calcium magnesium nickel fluoride CaMgNiF₆ in P3̄1c / r2SCAN+U / constant-volume heat capacity at 50 K 26.1 J/(mol K) / constant-volume heat capacity at 100 K 81.0 J/(mol K) / constant-volume heat capacity at 200 K 156.6 J/(mol K) / constant-volume heat capacity at 298 K 188.1 J/(mol K) / constant-volume heat capacity at 600 K 214.2 J/(mol K) / constant-volume heat capacity at 1000 K 220.5 J/(mol K)
ordered Cd₀.₅Zn₀.₅Te in R3m / r2SCAN+rVV10, harmonic, at constant volume / molar heat capacity at constant volume at 298 K (harmonic, r²SCAN) 48.4 J/(mol K)
LaYPd2 in P4/mmm / PBEsol+DMFT / Sommerfeld coefficient 7.948 mJ/(mol K²)
neodymium manganese silicide NdMnSi₂ in Cmcm / r2SCAN / E_hull 0.0 meV atom⁻¹ / D(EF) 0.31 per eV per atom / Sommerfeld parameter γ from the bare DOS at EF 2.92 mJ/(mol K²) / density ρ 5.72 g/cm3 / M_tot (excl. 4f) 0.00 μB per formula unit
amorphous Ta₂O₅-La₂O₃ (molar ratio 58:42) / r2SCAN+rVV10 (remark: a learned potential made the glass) / lattice vibrational entropy at 300 K 2.69 k_B per atom / ZPVE 64.6 meV atom⁻¹
Al₅B₆CoO₁₈ in P3̄ / r2SCAN, harmonic / ratio of the frequencies just above and just below the lowest phonon gap in r2SCAN (1 for a gapless spectrum) 1.08 / ZPVE (r²SCAN) 114.1 meV atom⁻¹ / S_vib(298 K, r2SCAN) 276 J/(mol K)
TbFe6Ga6 in Immm / r2SCAN / E_hull 0.0 meV atom⁻¹ / D(EF) 0.41 per eV per atom / Sommerfeld parameter γ from the bare DOS at EF 12.5 mJ/(mol K²) / density ρ 8.19 g/cm3 / M_tot (excl. 4f) 13.11 μB per formula unit
columbite-type nickel metavanadate (NiV2O6) / r2SCAN+U / constant-volume heat capacity at 50 K 12.6 J/(mol K) / constant-volume heat capacity at 100 K 52.2 J/(mol K) / constant-volume heat capacity at 200 K 122.4 J/(mol K) / constant-volume heat capacity at 298 K 162.0 J/(mol K) / constant-volume heat capacity at 600 K 204.3 J/(mol K) / constant-volume heat capacity at 1000 K 216.9 J/(mol K)